Computed values

Formula & Space group & Theory & Spin magnetization [T] \\
\hline
MnCu5 & C2/m & r2SCAN with spin–orbit coupling & 0.66 \\